Simulation summary

PET-OMat-S (machine-learned potential) gives TiAu2Cu (space group P4/mmm) a cell volume V (Z = 1) of 64.24 Å³. r2SCAN+rVV10 predicts that CaGe2As2 (space group C2/m) has a cell volume V of 221.8 Å³ and a number of atoms in the cell of 10. DFT-r2SCAN gives Ba4La2Cu4Ta2O17 (space group P4/mmm) a cell volume V of 380.8 Å³ and a number of formula units Z of 1. PET-OMat-S+D3(BJ) (machine-learned potential) predicts that Sb2Te3 (space group Pnma) has a cell volume V (20 atoms) of 636.0 Å³. DFT-PBE gives Pb2TiSnO6 (space group Fm-3m) a cell volume V of 528.5 Å³ and a number of formula units Z of 4. DFT-PBEsol predicts that Pd2AuCuSn4 (space group P-3m1) has a cell volume V of 159.5 Å³ and a number of formula units Z of 1. MACE-MPA-0 (machine-learned potential) predicts that LaBiScAlO6 (space group I-4) has a cell volume V (20 atoms) of 244.8 Å³. DFT-r2SCAN predicts that TaMoRuPt (space group Pmmm) has a cell volume V (4 atoms) of 61.32 Å³. DFT-r2SCAN predicts that Lu3Sc5Se (space group P-62m) has a cell volume V of 222.7 Å³ and a number of atoms in the cell of 9. TPSS gives Nb (space group Im-3m) a cell volume V of 35.72 Å³ and a number of atoms in the cell of 2. DFT-r2SCAN gives HfRhCuZn (space group I-4m2) a cell volume V of 118.6 Å³ and a number of atoms in the cell of 8. DFT-r2SCAN gives PdSe5 (space group C2/m) (remark: doubtful: it relaxed to a cell whose proportions differ from the given one's by over 8%) a cell volume V of 286.9 Å³ and a number of atoms in the cell of 12. optB86b-vdW predicts that SrZn2AlSi (space group Imm2) has a cell volume V of 195.7 Å³ and a number of atoms in the cell of 10. DFT-r2SCAN predicts that Lu5MoBi3 (space group P63/mcm) has a cell volume V (18 atoms) of 456.1 Å³ and a volume per atom of 25.34 Å³. DFT-PBEsol gives Os2O5 (space group C2/m) a cell volume V (Z = 2) of 180.2 Å³. MACE-MPA-0 (machine-learned potential) predicts that Si2GeP4 (space group P21/m) has a cell volume V (14 atoms) of 306.8 Å³.